Calculated properties

formula & space group & functional & result \\
\hline
trigonal LuCu₂ScO₄ & P3̄m1 & r2SCAN+U & unit cell volume 109.1 Å³; number of formula units Z 1 \\
AgYSn2 & P4/mmm & DFT (LDA) & unit cell volume (4 atoms) 87.64 Å³ \\
Sc5MgIn2 & Amm2 & DFT (r2SCAN) & unit cell volume 366.4 Å³; number of atoms in the cell 16; volume per atom 22.90 Å³ \\
RuNi2Si6 & P-3m1 & PET-OMat-S (machine-learned potential) & cell volume V 125.8 Å³; number of formula units Z 1; volume per atom 13.97 Å³ \\
triclinic Cs₃SbTe₄ & P1 & r2SCAN+rVV10 & conventional cell volume (8 atoms) 373.8 Å³ \\
tetragonal IrPt & P4/nmm & SevenNet-0 (machine-learned potential) & unit cell volume (4 atoms) 61.14 Å³ \\
LaW2Al4 & I4/mmm & WC & unit cell volume 249.2 Å³; number of atoms in the cell 14 \\
orthorhombic V₂BC & Cmcm & DFT (r2SCAN) & cell volume V (Z = 4) 145.4 Å³ \\
trigonal HfTiSnO₆ & P312 & revTPSS & volume of the unit cell 104.7 Å³; number of atoms in the cell 9 \\
monoclinic Ni₇In₃ & C2/m & DFT (r2SCAN) & unit-cell volume 262.6 Å³; number of formula units Z 2 \\
monoclinic C₁₆H₁₃FN₂O₆ & P2₁ & r2SCAN+rVV10 & unit cell volume (Z = 2) 705.3 Å³; volume per atom 9.280 Å³ \\
orthorhombic CdBe₄S₃Te₂ & Imm2 & DFT (r2SCAN) & volume of the unit cell (Z = 2) 390.8 Å³ \\